{"formula": "double perovskite Pb2MgTeO6", "sg": "R-3, No. 148", "xc": "r²SCANh", "cell volume (hexagonal axes) [Å³]": 379.5, "number of atoms in the cell": 30, "volume per atom [Å³]": 12.65}